r2SCAN gives CaCd(O2)2 [P21/c] a formation energy of -1.39 eV per atom. r²SCAN+rVV10 with HSE06 band edges predicts that the point defect V$_{B}$ in BaB$_2$Se$_4$ [Cc, #9] (lattice site 4a (0.31 0.14 0.59), growth environment most favourable for its incorporation) has a formation energy with Fermi level in mid gap of 0.73 eV. r2SCAN predicts that tetrataenite (NiFe) (+3% strain applied along the [100] axis) has a lowest optical phonon at the zone centre (negative if imaginary) of 210.1 cm⁻¹. r²SCAN with HSE06 band edges predicts that the point defect Ca$_{Mo}$ in powellite (calcium molybdenum oxide) has a transition level above valence band (+1/0) of 1.93 eV, a transition level below conduction band (+1/0) of 2.95 eV, a transition level above valence band (0/-1) of 1.99 eV, a transition level below conduction band (0/-1) of 2.89 eV, a transition level above valence band (-1/-2) of 2.57 eV and a transition level below conduction band (-1/-2) of 2.32 eV. PBEsol gives ScIn$_2$AlN$_4$ [R-3m, #166] a static dielectric constant of 38.1. a fit to the RPA's screening (on r²SCAN's bands) predicts that CdInAsS [R3m, #160] has an inverse range of the screening of 1.18 Å⁻¹. EAM (force field) predicts that ZrCo$_7$ [P-6m2, #187] has a bulk modulus of 177 GPa. r²SCAN+rVV10 predicts that melt-quenched amorphous Ge$_{22}$Sb$_{22}$Se$_{56}$ (at.%) (remark: a learned potential made the glass; its conductivities tend to be high) has a Cahill-Pohl minimum thermal conductivity at 300 K of 0.28 W/(m K), a Cahill-Pohl minimum thermal conductivity at high temperature of 0.28 W/(m K), a longitudinal speed of sound of 2.37 km/s and a transverse speed of sound of 1.27 km/s.